DFT (r2SCAN) run on Zn6Au5Ag in No. 71 finished: mean imaginary dielectric constant ε₂ due to interband transitions at wavelengths of 800 to 2500 nm = 18
DFT (r2SCAN) run on ordered Ti5Ge1.5Si1.5 in No. 189 finished: mean imaginary dielectric constant ε₂ due to interband transitions at wavelengths of 800 to 2500 nm = 33
DFT (r2SCAN) run on Ti3Ag3S8 in No. 166 finished: mean imaginary dielectric constant ε₂ due to interband transitions at wavelengths of 800 to 2500 nm = 11
DFT (r2SCAN) run on PtPdCuSe4 in No. 74 finished: mean imaginary dielectric constant ε₂ due to interband transitions at wavelengths of 800 to 2500 nm = 17
DFT (r2SCAN) run on CuLa4Ge8 in No. 25 finished: mean imaginary dielectric constant ε₂ due to interband transitions at wavelengths of 800 to 2500 nm = 29
DFT (r2SCAN) run on Al5NiZr2 in No. 55 finished: mean imaginary dielectric constant ε₂ due to interband transitions at wavelengths of 800 to 2500 nm = 30
DFT (r2SCAN) run on SrPdPtP in Imm2 finished: mean imaginary dielectric constant ε₂ due to interband transitions at wavelengths of 800 to 2500 nm = 13
DFT (r2SCAN) run on Nb2Hf3Ge3 in No. 193 finished: mean imaginary dielectric constant ε₂ due to interband transitions at wavelengths of 800 to 2500 nm = 29